Simulation summary

Zr₂SbSe₆ [C2/m]
functional: r²SCAN+rVV10
450 nm reflectance: 34 %
550 nm reflectance: 30 %
633 nm reflectance: 32 %
650 nm reflectance: 32 %

Ga₂Mg [Cmmm]
functional: r²SCAN
450 nm reflectance: 85 %
550 nm reflectance: 87 %
633 nm reflectance: 86 %
650 nm reflectance: 86 %

LiEuCo4P4 [P4/mmm]
functional: r²SCAN
450 nm reflectance: 42 %
550 nm reflectance: 49 %
633 nm reflectance: 52 %
650 nm reflectance: 52 %

Mg4Zn7 [C2/m]
functional: r²SCAN
450 nm reflectance: 80 %
550 nm reflectance: 79 %
633 nm reflectance: 78 %
650 nm reflectance: 78 %

AlInCr₄C₂ [P6̄m2]
functional: r²SCAN
450 nm reflectance: 43 %
550 nm reflectance: 51 %
633 nm reflectance: 53 %
650 nm reflectance: 52 %

As₅Se₈ [F4̄3m]
functional: r²SCAN+rVV10
450 nm reflectance: 50 %
550 nm reflectance: 42 %
633 nm reflectance: 40 %
650 nm reflectance: 43 %

AuPd₃Sb₆Te₂ [R3̄]
functional: r²SCAN
450 nm reflectance: 60 %
550 nm reflectance: 61 %
633 nm reflectance: 61 %
650 nm reflectance: 60 %

Ru₄LaB₄ [P4₂/n]
functional: r²SCAN
450 nm reflectance: 51 %
550 nm reflectance: 50 %
633 nm reflectance: 52 %
650 nm reflectance: 52 %

Au₄CuMg₂Ca [R3̄m]
functional: r²SCAN
450 nm reflectance: 59 %
550 nm reflectance: 71 %
633 nm reflectance: 77 %
650 nm reflectance: 77 %

SnHf₄C₂S [P6̄m2]
functional: r²SCAN
450 nm reflectance: 44 %
550 nm reflectance: 47 %
633 nm reflectance: 54 %
650 nm reflectance: 54 %

Ir₄LaCa [F4̄3m]
functional: r²SCAN
450 nm reflectance: 64 %
550 nm reflectance: 71 %
633 nm reflectance: 69 %
650 nm reflectance: 69 %

Bi₃Y₆Sb₂Se [C2/m]
functional: r²SCAN+rVV10
450 nm reflectance: 39 %
550 nm reflectance: 38 %
633 nm reflectance: 39 %
650 nm reflectance: 39 %

Pt₅Pd₂Mg [I4/mmm]
functional: r²SCAN
450 nm reflectance: 66 %
550 nm reflectance: 72 %
633 nm reflectance: 73 %
650 nm reflectance: 73 %

SnNiMg₁₄ [Amm2]
functional: r²SCAN
450 nm reflectance: 85 %
550 nm reflectance: 84 %
633 nm reflectance: 83 %
650 nm reflectance: 83 %

NbZrSc₂N₄ [P2/m]
functional: r²SCAN
450 nm reflectance: 21 %
550 nm reflectance: 64 %
633 nm reflectance: 75 %
650 nm reflectance: 76 %

Ti2RuB2 [P4/mbm]
functional: r²SCAN
450 nm reflectance: 56 %
550 nm reflectance: 54 %
633 nm reflectance: 57 %
650 nm reflectance: 57 %

ZrHfGe₂Sb₂ [P4mm]
functional: r²SCAN
450 nm reflectance: 52 %
550 nm reflectance: 50 %
633 nm reflectance: 50 %
650 nm reflectance: 49 %

RuNiCa [Imma]
functional: r²SCAN
450 nm reflectance: 59 %
550 nm reflectance: 63 %
633 nm reflectance: 64 %
650 nm reflectance: 64 %

RhNi₂CaB [P4/mmm]
functional: r²SCAN
450 nm reflectance: 52 %
550 nm reflectance: 58 %
633 nm reflectance: 66 %
650 nm reflectance: 67 %

Co₄La₈Sr [I4/m]
functional: r²SCAN
450 nm reflectance: 55 %
550 nm reflectance: 56 %
633 nm reflectance: 57 %
650 nm reflectance: 58 %

La₃PbI₃ [I4₁32]
functional: r²SCAN+rVV10
450 nm reflectance: 23 %
550 nm reflectance: 27 %
633 nm reflectance: 24 %
650 nm reflectance: 23 %

In₂Hg₂Sr [I4/mmm]
functional: r²SCAN
450 nm reflectance: 58 %
550 nm reflectance: 62 %
633 nm reflectance: 62 %
650 nm reflectance: 63 %

BiSn₂Mg₂ [P2₁/m]
functional: r²SCAN+rVV10
450 nm reflectance: 58 %
550 nm reflectance: 81 %
633 nm reflectance: 86 %
650 nm reflectance: 87 %

Y3Au2Ga9 [Immm]
functional: r²SCAN
450 nm reflectance: 59 %
550 nm reflectance: 61 %
633 nm reflectance: 60 %
650 nm reflectance: 59 %

In₇Pd₂Y [I4/mmm]
functional: r²SCAN
450 nm reflectance: 63 %
550 nm reflectance: 68 %
633 nm reflectance: 68 %
650 nm reflectance: 68 %

AgMgLaCa [F4̄3m]
functional: r²SCAN
450 nm reflectance: 45 %
550 nm reflectance: 54 %
633 nm reflectance: 50 %
650 nm reflectance: 52 %

InMg₄Ba₂Si₃ [P4̄m2]
functional: r²SCAN
450 nm reflectance: 49 %
550 nm reflectance: 44 %
633 nm reflectance: 39 %
650 nm reflectance: 39 %

NbTiTe₄ [P2/m]
functional: r²SCAN+rVV10
450 nm reflectance: 33 %
550 nm reflectance: 34 %
633 nm reflectance: 31 %
650 nm reflectance: 32 %

InEr₃N [Pm3̄m]
functional: r²SCAN
450 nm reflectance: 47 %
550 nm reflectance: 54 %
633 nm reflectance: 55 %
650 nm reflectance: 55 %

ordered Hf₀.₂Zr₀.₈Ru [P4/mmm]
functional: r²SCAN
450 nm reflectance: 48 %
550 nm reflectance: 50 %
633 nm reflectance: 53 %
650 nm reflectance: 54 %

Sc6NiSn2 [P-62m]
functional: r²SCAN
450 nm reflectance: 42 %
550 nm reflectance: 44 %
633 nm reflectance: 38 %
650 nm reflectance: 40 %

InLa₅S₄ [I4/m]
functional: r²SCAN+rVV10
450 nm reflectance: 30 %
550 nm reflectance: 35 %
633 nm reflectance: 40 %
650 nm reflectance: 41 %